{"formula": "CoCu3K2S4", "sg": "C222", "xc": "r2SCAN", "unit cell volume (Z = 2) [Å³]": 384.6}